{"formula": "cubic Co3Al", "sg": "Fm-3m", "xc": "DFT-PBEsol", "min. optical phonon freq. at Γ (imag. as negative) [cm⁻¹]": 242.2}
{"formula": "tetragonal HfNiSi", "sg": "P4/nmm", "xc": "hybrid DFT (HSE06)", "min. optical phonon freq. at Γ (imag. as negative) [cm⁻¹]": 111.2}